Computed values

r2SCAN meta-GGA predicts that Sr2AgAu4Al3 (P-4m2) has a mean Bader basin volume (Sr) of 18.9 Å³, a mean Bader basin volume (Ag) of 21.1 Å³, a mean Bader basin volume (Au) of 31.6 Å³ and a mean Bader basin volume (Al) of 10.8 Å³. r2SCAN+rVV10 predicts that Ca3Y3ScSe8 (R-3m) has a mean Bader basin volume (Ca) of 13.6 Å³, a mean Bader basin volume (Y) of 15.6 Å³, a mean Bader basin volume (Sc) of 11.3 Å³ and a mean Bader basin volume (Se) of 35.4 Å³. r2SCAN+rVV10 gives CaSnCl6 (C2/m) a mean Bader basin volume (Ca) of 13.4 Å³, a mean Bader basin volume (Sn) of 12.3 Å³ and a mean Bader basin volume (Cl) of 31.4 Å³. r2SCAN+U predicts that Na4V2(PO4)3 (Cc) has a mean Bader basin volume (Na) of 8.6 Å³, a mean Bader basin volume (V) of 9.0 Å³, a mean Bader basin volume (P) of 2.8 Å³ and a mean Bader basin volume (O) of 15.4 Å³. r2SCAN meta-GGA predicts that ordered HfGa0.5Al0.5 (Amm2) has a mean Bader basin volume (Hf) of 17.1 Å³, a mean Bader basin volume (Ga) of 22.8 Å³ and a mean Bader basin volume (Al) of 16.9 Å³. r2SCAN meta-GGA predicts that Sr6PdAu3 (P21/m) has a mean Bader basin volume (Sr) of 26.1 Å³, a mean Bader basin volume (Pd) of 42.9 Å³ and a mean Bader basin volume (Au) of 48.1 Å³. r2SCAN meta-GGA predicts that LaNiRhGaSn (P4/nmm) has a mean Bader basin volume (La) of 22.1 Å³, a mean Bader basin volume (Ni) of 16.3 Å³, a mean Bader basin volume (Rh) of 22.6 Å³, a mean Bader basin volume (Ga) of 15.4 Å³ and a mean Bader basin volume (Sn) of 22.6 Å³. r2SCAN+rVV10 gives TlHgBr5 (C2/c) a mean Bader basin volume (Tl) of 24.6 Å³, a mean Bader basin volume (Hg) of 22.0 Å³ and a mean Bader basin volume (Br) of 37.8 Å³. r2SCAN meta-GGA predicts that Rb2Tl2CdF6 (C2/m) has a mean Bader basin volume (Rb) of 25.3 Å³, a mean Bader basin volume (Tl) of 31.0 Å³, a mean Bader basin volume (Cd) of 14.6 Å³ and a mean Bader basin volume (F) of 16.5 Å³. r2SCAN+rVV10 predicts that Ba2ThS4 (Pbam) has a mean Bader basin volume (Ba) of 27.3 Å³, a mean Bader basin volume (Th) of 21.4 Å³ and a mean Bader basin volume (S) of 33.6 Å³. r2SCAN meta-GGA predicts that Co2Pd (P-3m1) has a mean Bader basin volume (Co) of 11.2 Å³ and a mean Bader basin volume (Pd) of 14.4 Å³. r2SCAN meta-GGA gives HfMnB4 (P6/mmm) a mean Bader basin volume (Hf) of 11.2 Å³, a mean Bader basin volume (Mn) of 8.7 Å³ and a mean Bader basin volume (B) of 8.3 Å³. r2SCAN meta-GGA predicts that HgPd4F12 (I4/mmm) has a mean Bader basin volume (Hg) of 16.6 Å³, a mean Bader basin volume (Pd) of 13.5 Å³ and a mean Bader basin volume (F) of 13.9 Å³. r2SCAN+U gives stibivanite-2M (VSb2O5) a mean Bader basin volume (V) of 7.9 Å³, a mean Bader basin volume (Sb) of 20.5 Å³ and a mean Bader basin volume (O) of 14.4 Å³. r2SCAN meta-GGA predicts that Ca2CuAu4Al3 (P-4m2) has a mean Bader basin volume (Ca) of 14.3 Å³, a mean Bader basin volume (Cu) of 15.5 Å³, a mean Bader basin volume (Au) of 31.8 Å³ and a mean Bader basin volume (Al) of 9.2 Å³. r2SCAN meta-GGA gives Ba5Ti2N6 (P-1) a mean Bader basin volume (Ba) of 26.1 Å³, a mean Bader basin volume (Ti) of 8.8 Å³ and a mean Bader basin volume (N) of 18.8 Å³. r2SCAN meta-GGA predicts that Sc2Rh5CuB2 (P4/mbm) has a mean Bader basin volume (Sc) of 9.7 Å³, a mean Bader basin volume (Rh) of 16.7 Å³, a mean Bader basin volume (Cu) of 11.7 Å³ and a mean Bader basin volume (B) of 7.4 Å³. r2SCAN meta-GGA gives Pu2Mo3Si4 (P21/c) a mean Bader basin volume (Pu) of 19.1 Å³, a mean Bader basin volume (Mo) of 16.2 Å³ and a mean Bader basin volume (Si) of 16.3 Å³. r2SCAN meta-GGA predicts that FeNiPd (C2/m) has a mean Bader basin volume (Fe) of 10.7 Å³, a mean Bader basin volume (Ni) of 11.6 Å³ and a mean Bader basin volume (Pd) of 15.6 Å³. r2SCAN+rVV10 predicts that C26H24Cl6Ga2P2 (P-1) has a mean Bader basin volume (Ga) of 11.4 Å³, a mean Bader basin volume (C) of 11.8 Å³, a mean Bader basin volume (P) of 11.1 Å³, a mean Bader basin volume (H) of 6.6 Å³ and a mean Bader basin volume (Cl) of 34.9 Å³. r2SCAN meta-GGA predicts that TiMn6Si6 (P6/mmm) has a mean Bader basin volume (Ti) of 10.3 Å³, a mean Bader basin volume (Mn) of 10.8 Å³ and a mean Bader basin volume (Si) of 14.8 Å³. r2SCAN+U gives AgMo(SO4)2 (C2/m) a mean Bader basin volume (Ag) of 20.0 Å³, a mean Bader basin volume (Mo) of 12.6 Å³, a mean Bader basin volume (S) of 3.6 Å³ and a mean Bader basin volume (O) of 14.8 Å³. r2SCAN+rVV10 gives HgAuAsS3 (Cc) a mean Bader basin volume (Hg) of 23.8 Å³, a mean Bader basin volume (Au) of 23.3 Å³, a mean Bader basin volume (As) of 19.9 Å³ and a mean Bader basin volume (S) of 23.5 Å³. r2SCAN meta-GGA predicts that LiPaPN (P4/nmm) has a mean Bader basin volume (Li) of 3.4 Å³, a mean Bader basin volume (Pa) of 17.7 Å³, a mean Bader basin volume (P) of 30.9 Å³ and a mean Bader basin volume (N) of 11.0 Å³.